Simulation summary

- Pd₁₂AlSb₃ (P4/mmm): r²SCAN unscreened plasma energy of free electrons 3.21 eV, least unscreened plasma energy over polarisations 2.60 eV, plasmonic quality −ε1/ε2 at 633 nm 0.11, sunlight absorbed by an opaque piece 38 %, daylight through a 10 nm film 15 %, width of hyperbolic range 0.00 eV
- YRhGa (Pnma): r²SCAN quadrupole coupling size (Ga) 22.1 MHz, highest NQR line (Ga) 12.3 MHz
- Sc₂Ru₃Al (Cmmm): r²SCAN unscreened plasma energy of free electrons 5.58 eV, least unscreened plasma energy over polarisations 5.11 eV, lowest plasmon 14.90 eV, plasmonic quality −ε1/ε2 at 633 nm 0.03, sunlight absorbed by an opaque piece 40 %, daylight through a 10 nm film 43 %
- PbO (Aem2): r2SCAN+rVV10 gap slope with pressure -67.4 meV/GPa, calculated gap slope with log volume 1.88 eV, calculated least direct gap slope with log volume 2.85 eV, hydrostatic bulk modulus 27.9 GPa; vs observed: PbO (massicot, Pbcm): bulk modulus = 22.7 GPa (single crystal, isothermal, single-crystal XRD compression)
- Zn₂Ni₂PdPtO₈ (P222₁): r2SCAN+U largest atomic moment 1.68 μB, magnetisation 0.00 T, lead of parallel spins over the best other order -3 meV per magnetic atom
- epsilon-HfH₂: r²SCAN lattice constant a 3.460 Å, lattice constant c 4.290 Å, density 11.67 g/cm³, mean distance to the nearest neighbour 2.035 Å, mean distance from Hf to its 8 nearest neighbours 2.035 Å; vs observed: a = 4.882 Å (tetragonal, 298 K, face-centred tetragonal cell), density = 11.4 g/cm³
- (H₃O)₂ZrF₆ (C2/c), valence-band holes: r2SCAN with spin–orbit coupling (remark: The holes are so heavy that they may hop rather than move in bands, which the calculation assumes) Seebeck coefficient at 300 K (doping 1e+18 per cm³) 844 μV/K, Seebeck coefficient at 300 K (doping 1e+19 per cm³) 645 μV/K, Seebeck coefficient at 300 K (doping 1e+20 per cm³) 447 μV/K, Seebeck coefficient at 300 K (doping 1e+21 per cm³) 247 μV/K
- hexagonal WC (101̄0) on a cubic Co₂MnSi (111) substrate: r2SCAN+rVV10 work of separation 4.98 J/m², shortest distance across 1.83 Å, contact potential 1.63 eV